{"compound": "cubic Mg3Ge", "space_group": "Fm-3m, No. 225", "method": "r2SCAN", "share of sunlight that a flat surface absorbs [%]": 20, "plasmonic quality −ε1/ε2 at 250 nm": 4.00, "reflectance at 250 nm [%]": 85, "transmittance of daylight through a film 10 nm thick [%]": 15}
{"compound": "cubic Cs2KLuF6", "space_group": "Fm-3m, No. 225", "method": "r2SCAN", "net magnetic moment [μB/atom]": 0.00}
{"compound": "LiCuSe", "space_group": "F-43m", "method": "r2SCAN", "volume [Å³/atom]": 16.3}
{"compound": "cubic Laves phase YAl2", "method": "vdW-DF2", "density of states within about 0.2 eV of the Fermi level [states/eV per atom]": 0.586}